Computed values

## Co5Ir13Mn2 (Cm, #8)
r²SCAN results
volume of the unit cell (40 atoms): 537.6 Å³

## AlCu6Sn (Pmm2, #25)
DFT-LDA results
conventional cell volume: 99.51 Å³
number of formula units Z: 1

## CuScSnTe3 (C2/m, #12)
r2SCAN+rVV10 results
unit cell volume: 647.8 Å³
number of formula units Z: 4

## Bi2MgSn (I-42d, #122)
r²SCAN results
cell volume: 603.5 Å³
number of atoms in the cell: 16

## Nd2Pt2O7 (Fd-3m)
r²SCAN results
volume of the conventional unit cell (88 atoms): 1133 Å³
volume per atom: 12.88 Å³

## AlH6Lu (R-3m, #166)
rev-vdW-DF2 results
conventional cell volume (hexagonal axes): 191.7 Å³
number of formula units Z: 3

## F5Li2Na3 (I4/mmm, #139)
SevenNet-l3i5 (machine-learned potential) results
unit-cell volume: 228.3 Å³
number of formula units Z: 2

## AgGaMg2S4 (I-42m, #121)
r2SCAN+rVV10 results
cell volume (16 atoms): 349.0 Å³

## CuP8SiSn3Zn3 (C2, #5)
r²SCAN results
conventional cell volume: 679.1 Å³
number of atoms in the cell: 32

## CdRhRuSn (F-43m, #216)
r2SCAN+rVV10 results
cell volume V: 258.9 Å³
number of atoms in the cell: 16

## LuLiH2F2 (R3m)
SevenNet-l3i5+D3(BJ) (machine-learned potential) results
cell volume V (hexagonal axes): 231.9 Å³
number of formula units Z: 3

## Ag2O6TeZn2 (C2/m, #12)
MACE-MPA-0 (machine-learned potential) results
cell volume: 327.0 Å³
number of formula units Z: 2